First-principles data

r2SCAN gives orthorhombic intermetallic Ca2Au4In3 in Cmce, orthorhombic a resistivity times mean free path along worst axis of 19.5 ×10⁻¹⁶ Ω m².

r2SCAN gives monoclinic intermetallic Ba3Rh2In in P2_1/c, monoclinic a resistivity times mean free path along worst axis of 89.7 ×10⁻¹⁶ Ω m².

r2SCAN predicts that rhombohedral YAmN2 (yttrium americium nitride) in R-3m, rhombohedral has a resistivity times mean free path along worst axis of 50.4 ×10⁻¹⁶ Ω m² and a spin polarisation of current of 99 %.

r2SCAN gives CaCdPb in P-62m a resistivity times mean free path along worst axis of 68.4 ×10⁻¹⁶ Ω m².

r2SCAN predicts that Y4Pt3Ag in Pm has a resistivity times mean free path along worst axis of 28.5 ×10⁻¹⁶ Ω m².

r2SCAN predicts that orthorhombic intermetallic CaMg4Ga in Pmma, orthorhombic has a resistivity times mean free path along worst axis of 28.7 ×10⁻¹⁶ Ω m².

r2SCAN gives trigonal intermetallic La2PtAl6 in P-3m1, trigonal a resistivity times mean free path along worst axis of 20.4 ×10⁻¹⁶ Ω m².

r2SCAN predicts that La2InSn8 in P4/mmm has a resistivity times mean free path along worst axis of 22.6 ×10⁻¹⁶ Ω m².

r2SCAN predicts that hexagonal intermetallic Y3Zr4 in P6_3/m, hexagonal has a resistivity times mean free path along worst axis of 26.4 ×10⁻¹⁶ Ω m².

r2SCAN predicts that tetragonal Rh5CuZn2B2 (rhodium copper zinc boride) in P4/mbm, tetragonal has a resistivity times mean free path along worst axis of 35.9 ×10⁻¹⁶ Ω m².

r2SCAN gives monoclinic intermetallic Y2NiPt in P2_1/m, monoclinic a resistivity times mean free path along worst axis of 24.4 ×10⁻¹⁶ Ω m².

r2SCAN gives rhombohedral Cm6ZrO12 in R-3, rhombohedral a resistivity times mean free path along worst axis of 124 ×10⁻¹⁶ Ω m² and a spin polarisation of current of 100 %.

r2SCAN predicts that Zr5CdPb3 in P63/mcm has a resistivity times mean free path along worst axis of 46.5 ×10⁻¹⁶ Ω m².

r2SCAN gives Ta5Mo4Rh in P4/mmm a resistivity times mean free path along worst axis of 18.1 ×10⁻¹⁶ Ω m².

r2SCAN+U predicts that BaFe(PO4)2 in C2/m has a resistivity times mean free path along worst axis of 443 ×10⁻¹⁶ Ω m² and a spin polarisation of current of 99 %.

r2SCAN gives LaAg7Ga5 in Imm2 a resistivity times mean free path along worst axis of 23.0 ×10⁻¹⁶ Ω m².